| Compound | Symmetry | Functional | Result |
|---|---|---|---|
| MnF4 (manganese tetrafluoride) | Cmce | r²SCAN+U | volume of the unit cell (Z = 4) 234.0 Å³; volume per atom 11.70 Å³ |
| Nb2Mo2AgCu3 | P4mm | DFT-r2SCAN | conventional cell volume (Z = 1) 121.9 Å³; volume per atom 15.24 Å³ |
| LiPr2O3H | Immm | DFT-PBEsol | conventional cell volume (14 atoms) 155.2 Å³ |
| PtAs2 (platinum diarsenide) | C2/c | DFT-PBEsol | unit-cell volume 235.0 Å³; number of atoms in the cell 12; volume per atom 19.58 Å³ |
| Cs2MoOS3 | Pnma | r²SCAN+rVV10 | volume of the conventional unit cell 847.8 Å³; number of atoms in the cell 28 |
| TaW3Mo | Fmm2 | DFT-r2SCAN | cell volume (Z = 4) 324.1 Å³; volume per atom 16.20 Å³ |
| ScIn3Ga2Al2O12 | R3 | MACE-MPA-0+D3(BJ) (machine-learned potential) | unit cell volume (hexagonal axes, Z = 3) 639.3 Å³ |
| CsFeO2 | I-42d | r²SCAN+rVV10 | unit cell volume (16 atoms) 288.2 Å³ |